DFT results

Task: estimate the PBEsol, with HSE06's band energies result for BiO3Sc (R3c, rhombohedral).
Answer: acoustic-phonon resistivity share ρ_ac/ρ for electrons (nearest 5%) 10 %, electron momentum relaxation time 13 fs, μ_e (best axis, full e–ph matrix elements) 28 cm2/V·s, magnitude of the thermoelectric power α for electron doping of 10¹⁸ cm⁻³ within that model 500 μV K⁻¹, n-type density-of-states effective mass from HSE06 bands 1.68 m0 and in-plane (basal) mobility of electrons in a uniaxial crystal 26 cm2/V·s

Task: estimate the PBEsol, with HSE06's band energies result for AlAs.
Answer: acoustic-phonon resistivity share ρ_ac/ρ for electrons (nearest 5%) 15 %, electron momentum relaxation time 93 fs, μ_e (best axis, full e–ph matrix elements) 500 cm2/V·s, magnitude of the thermoelectric power α for electron doping of 10¹⁸ cm⁻³ within that model 390 μV K⁻¹, n-type density-of-states effective mass from HSE06 bands 0.74 m0 and weighted electron mobility μ(m*_DOS/m_e)^(3/2) 320 cm2/V·s

Task: estimate the PBEsol, with HSE06's band energies result for CsPZn (P6_3/mmc, hexagonal).
Answer: acoustic-phonon resistivity share ρ_ac/ρ for electrons (nearest 5%) 10 %, electron momentum relaxation time 28 fs, μ_e (best axis, full e–ph matrix elements) 150 cm2/V·s, magnitude of the thermoelectric power α for electron doping of 10¹⁸ cm⁻³ within that model 440 μV K⁻¹, n-type density-of-states effective mass from HSE06 bands 0.78 m0 and in-plane (basal) mobility of electrons in a uniaxial crystal 150 cm2/V·s